Calculations on CsMgF3 [Pm-3m] with r2SCAN+D3(BJ)-ATM yield a unit-cell volume of 73.10 Å³ and a number of atoms in the cell of 5. Calculations on chalcopyrite magnesium silicon nitride [#122] with PET-MAD-S 1.6 (machine-learned potential) yield a cell volume of 169.1 Å³, a number of formula units Z of 4 and a volume per atom of 10.57 Å³. With DFT (PBEsol), we obtain for HfZrC₂ [#187] a conventional cell volume of 59.13 Å³ and a number of formula units Z of 1. Calculations on Ta₄IrCu₃ [#47] with DFT (PBEsol) yield a cell volume of 118.5 Å³ and a number of formula units Z of 1.